- INi2Sm2 in P6_3/mmc: r²SCAN (remark: 4f moments left out; the magnetic order is undecided) magnetization M 0.03 μB per atom
- Br2Cl4Rb2V in I4/mmm: r²SCAN+U+rVV10 bulk-to-shear modulus ratio 2.31, longitudinal wave speed c_L 2.88 km s⁻¹, transverse elastic wave velocity v_t 1.51 km s⁻¹, Debye sound velocity v_D 1.69 km s⁻¹, Debye temperature (Θ_D) 166 K, κ_min 0.36 W/m-K
- SrHf0.875Zr0.125O3 in I4/mcm, random alloy: HSE (remark: The cell didn't keep the structure that is given, since the atoms of one kind of site moved 0.35 Å together, so its values are those of a distorted form) calculated band-gap energy (incl. SOC) 5.57 eV, calculated E_g (direct) 5.86 eV
- KO6Os2 in P-1: r²SCAN magnetization M 0.00 μB per atom
- GaLaPd in P-6m2: r²SCAN+SOC enthalpy of formation -0.88 eV per atom
- Na2CrH2F8 in C2/m: r²SCAN+U B_0 37 GPa
- β-Al0.25In0.25Ga1.5O3/β-Al1.25In0.25Ga0.5O3 heterojunction on a (010) β-Al0.5Ga1.5O3 substrate: a dielectric-dependent hybrid + SOC CBO (β-Al1.25In0.25Ga0.5O3 − β-Al0.25In0.25Ga1.5O3) 0.775 eV, calculated energy gap of β-Al0.25In0.25Ga1.5O3 5.06 eV, calculated energy gap of β-Al1.25In0.25Ga0.5O3 6.02 eV
- RbAgIn2O4 in P-6m2: r²SCAN magnetization M 0.00 μB per atom